Simulation summary

Crystal & Symmetry & Case & Method & Result \\
\hline
HfSnO4 & Cmmm & at 5 GPa & HSE06 & calculated E_g 4.35 eV \\
GaMo2Ta & P4/mmm & - & PBEsol & Debye temperature (elastic) 374.3 K \\
NiCo3Te8 & R-3m & - & r2SCAN+rVV10 & C11 106 GPa; C12 40.5 GPa; C13 20.0 GPa; C33 58.5 GPa; C44 4.0 GPa; C14 -2.2 GPa \\
Al3Cu3SiSe8 & P-4 & - & HSE06 & frequency of the lowest Γ-point optical mode (negative values denote imaginary frequencies) 56.17 cm⁻¹ \\
ordered Y2Te2.5Se0.5 & C2/m & - & r2SCAN+rVV10 & partial DOS of Y 4d states at E_F per eV and Y atom 0.053; partial DOS of Te 5s states at E_F per eV and Te atom 0.00; partial DOS of Te 5p states at E_F per eV and Te atom 0.071; partial DOS of Se 4p states at E_F per eV and Se atom 0.006 \\
C13H14BrNO2S2 & P-1 & - & r2SCAN+rVV10 shifted to the HSE06 gap & principal refractive index at 589 nm (53° from b) 1.73; refractive index (589 nm, 19° from c) 1.98; index of refraction at 589 nm along a principal axis tilted 19° from a 2.08 \\
Li3Cl2At & Imm2 & - & HSE06 & frequency of the lowest Γ-point optical mode (negative values denote imaginary frequencies) 58.98 cm⁻¹ \\
MgZnTe2 & P-4m2 & Ge on Te's site & r2SCAN+rVV10, against HSE06's band edges & donor ionization energy 2.23 eV; acceptor level position above E_v 1.09 eV; distance of the deepest charge transition level from the closer band edge 1.09 eV \\